Calculated properties

When monoclinic CsO2Tl [C2/c] is calculated with r²SCAN, the unit cell volume (16 atoms) is 376.8 Å³ and the volume per atom is 23.55 Å³.